compound; space group; theory; calculated absorption onset energy minus bandgap [eV]; photon energy at which the direct absorption coefficient reaches 10 μm⁻¹ [eV]; α at 589 nm (direct transitions only) [per μm]; theoretical maximum power conversion efficiency of a 0.5 μm thick solar cell from direct absorption [%]
Ba4TeSeS2; P2/m; r2SCAN+rVV10 shifted to the HSE06 gap; 0.31; 3.12; 0.00; 7.4